{"compound": "CuAu-I GaAlAs2", "method": "GFN1-xTB (tight binding)", "conventional cell volume [Å³]": 91.21, "number of formula units Z": 1}
{"compound": "MgSiN2 (magnesium silicon nitride)", "space_group": "R3m", "method": "PBE", "conventional cell volume (hexagonal axes) [Å³]": 133.0, "number of formula units Z": 3}
{"compound": "Cd6MgZnS6Se2", "space_group": "Fmm2", "method": "HSE06", "unit cell volume (64 atoms) [Å³]": 1613}
{"compound": "magnesium zinc oxide (MgZnO2)", "space_group": "P4/mmm", "method": "PBEsol", "unit cell volume [Å³]": 38.35, "number of formula units Z": 1}
{"compound": "hafnium titanium carbide (Hf2TiC3)", "space_group": "I4/mmm", "method": "optB86b-vdW", "unit-cell volume (12 atoms) [Å³]": 140.7}
{"compound": "vanadium mercury nitride (V6Hg2N)", "space_group": "P4/mmm", "method": "r²SCAN", "volume of the conventional unit cell (Z = 1) [Å³]": 122.2}
{"compound": "intermetallic Y3ZrPd12", "space_group": "P4/mmm", "method": "r²SCAN", "volume of the conventional unit cell [Å³]": 270.1, "number of atoms in the cell": 16, "volume per atom [Å³]": 16.88}
{"compound": "neodymium manganese iron boride (Nd3Mn3Fe8B4)", "space_group": "P6/mmm", "method": "r²SCAN", "conventional cell volume [Å³]": 241.0, "number of atoms in the cell": 18}